TaFeRuIn in No. 216 by DFT-r2SCAN -> unit cell volume (16 atoms) 248.3 Å³
Mg2Ti2C in No. 164 by DFT-r2SCAN -> unit cell volume (5 atoms) 83.25 Å³
Mg2Ag7Al2 in No. 44 by DFT-r2SCAN -> cell volume V (22 atoms) 382.6 Å³
GaAlSb2 in No. 160 by DFT-HSE06 -> cell volume (hexagonal axes, 12 atoms) 349.6 Å³
CaF2-type CoSi2 by DFT-r2SCAN -> volume of the unit cell 150.1 Å³, number of formula units Z 4, volume per atom 12.51 Å³
PdAu3Tl2Sb2 in No. 6 by DFT-PBEsol -> unit cell volume (Z = 1) 179.6 Å³, volume per atom 22.45 Å³
ErNbSi in No. 129 by DFT-r2SCAN -> unit cell volume (6 atoms) 121.8 Å³, volume per atom 20.30 Å³
MgCrP2O7 in No. 5 by r²SCAN+U -> unit-cell volume 242.0 Å³, number of formula units Z 2, volume per atom 11.00 Å³
GeBiSb3Te7 in No. 156 by rev-vdW-DF2 -> cell volume V 384.5 Å³, number of formula units Z 1
β-HfNBr in No. 166 by r²SCAN+rVV10 -> volume of the unit cell (hexagonal axes, 18 atoms) 329.9 Å³
Tl3Pr2TbS6 in No. 12 by r²SCAN+rVV10 -> cell volume V 657.1 Å³, number of formula units Z 2
TaNb3Se8 in No. 10 by DFT-PBEsol -> cell volume V 254.7 Å³, number of formula units Z 1